formula	symmetry	method	result
AgCa	R-3m, no. 166	PET-OMat-S (machine-learned potential)	volume of the unit cell (hexagonal axes) 154.5 Å³; number of atoms in the cell 6; volume per atom 25.76 Å³
Bi<sub>4</sub>Te<sub>4</sub>SeS	P2/m, no. 10	r²SCAN+D3(BJ)	volume of the unit cell (10 atoms) 324.0 Å³
ZnHgTe<sub>2</sub>	P-4m2, no. 115	r²SCAN+rVV10	volume of the unit cell 125.0 Å³; number of formula units Z 1; volume per atom 31.24 Å³
Eu<sub>3</sub>SiO<sub>5</sub>	P4/ncc, no. 130	DFT-r2SCAN	volume of the unit cell (36 atoms) 508.7 Å³